## Ni3Si (space group I4/mmm)
r2SCAN results
abs. cross section per particle volume (small sphere in water, 400–700 nm): 21 μm²/μm³
abs. cross section per particle volume (small sphere in water, 700–1350 nm): 4.3 μm²/μm³